Simulation summary

formula  space group  functional  remark  energy of mixing from SnTe and SnSe in the Fm-3m structure [meV/atom]
Sn4TeSe3  Pm-3m  DFT-PBEsol  doubtful: the cell and its end members may not have kept one structure  25.16